Q: What does the study of a defect in HSE06 (with r2SCAN's lattice and size correction) give for a Sc-on-Ba substitution (ScBa) in rhombohedral Ba3W2O9 (R-3c)?
A: The donor level below the CBM (HSE06) is 1.28 eV, the EA − E_VBM of the defect (HSE06) is 3.80 eV and the HSE06 trap depth of the deepest defect level, relative to the nearest band edge is 1.28 eV.

Q: What does the study of a defect in HSE06 (with r2SCAN+rVV10's lattice and size correction) give for a Ta-on-Al substitution (TaAl) in cubic Al4SbAs3 (P-43m)?
A: The donor level below the CBM (HSE06) is 0.52 eV and the HSE06 trap depth of the deepest defect level, relative to the nearest band edge is 0.52 eV.

Task: estimate the the study of a defect in HSE06 (with r2SCAN's lattice and size correction) result for interstitial H in Cs2TiI6 (Fm-3m).
Answer: donor level below the CBM (HSE06) 1.07 eV, HSE06 trap depth of the deepest defect level, relative to the nearest band edge 0.83 eV and HSE06 defect formation energy of interstitial hydrogen in the +1 charge state (Fermi level at the VBM, H2 gas reservoir) 0.42 eV